{"formula": "MoZr2N", "sg": "Immm", "xc": "MACE-MPA-0 (machine-learned potential)", "remark": "without LO-TO splitting", "ω_max(Γ) [cm^-1]": 512}
{"formula": "rhombohedral PdPbI₆", "sg": "R3̄m", "case": "(0001) in-plane biaxial strain of +0.75%", "xc": "r2SCAN-L", "V/N [Å3/atom]": 43.5}
{"formula": "hollandite KCr₄O₈", "case": "(100) face, terminated by half a plane of K, with O beneath", "xc": "r²SCAN", "surface relaxation Δz of the outer K atoms (relative to the slab center, outward positive) [angstrom]": -0.41}
{"formula": "tetragonal tristrontium silicate", "sg": "P4/ncc", "xc": "r²SCAN", "m_e* (DOS) [m_0]": 0.42, "N_C (300 K) [cm^-3]": 6.9e+18, "spacing of the two lowest CBs [eV]": 0.29, "effective mass of a hole (m*_h) [m_0]": 2.2, "density of states effective mass of holes [m_0]": 8.9, "VB effective density of states at 300 K [cm^-3]": 6.7e+20}
{"formula": "LaPdGa2Si", "sg": "Imm2", "xc": "vdW-DF-C09", "remark": "doubtful: it includes the strain energy of another functional's geometry", "formation energy per atom [eV per atom]": -0.75}
{"formula": "tetragonal AgZnVO₄", "sg": "I4̄", "xc": "LDA", "remark": "doubtful", "harmonic mean of the directional hole effective masses [m_0]": 5.317}
{"formula": "A15 Nb3Si", "sg": "Pm-3n", "case": "+2.4% biaxial strain in the (111) plane", "xc": "rSCAN", "DOS near E_F (about ±0.2 eV) [states/eV per atom]": 1.235}
{"formula": "VAu2", "sg": "Immm", "xc": "LDA", "magnetic moment [μB/atom]": 0.48}